Calculated properties

Task: estimate the r2SCAN with HSE06 band edges result for substitutional P on the C site (P(C)) in 3C-CSi in F4̄3m (Δμ at the growth limit of lowest defect ΔH_f) (remark: further charges may be stable).
Answer: formation energy in the +1 charge state with the Fermi level at the valence band maximum -0.12 eV and formation energy in the 0 charge state with the Fermi level at the valence band maximum 2.07 eV

Task: estimate the r2SCAN+rVV10 result for lanthanum yttrium selenide (La₅YSe₆) in C2/m.
Answer: density of electronic states at ε_F 0.61 per eV per atom

Task: estimate the r2SCAN with HSE06 band edges result for substitutional F on the O site (F(O)) in lithium niobium oxide (LiNbO₂) in P6₃/mmc (remark: further charges may be stable).
Answer: charge-state transition level (0/1−) referenced to the VBM 1.50 eV

Task: estimate the r²SCAN result for indium iridium oxide (InIrO₄) in P2/c (calculated at 600 K).
Answer: median mean free path Λ of thermal energy carriers 23 nm, median group velocity of heat-carrying phonons 2.8 km/s and thermal-conductivity-weighted median phonon lifetime 7.3 ps